First-principles data

compound; symmetry; theory; real part ε1 of the complex permittivity for 633 nm light; ε2 at 633 nm
Sc2ZnN; Cmcm; r2SCAN; 1.4; 12
N₄Sb₃Th₄; Amm2, No. 38; r2SCAN; 15; 9.7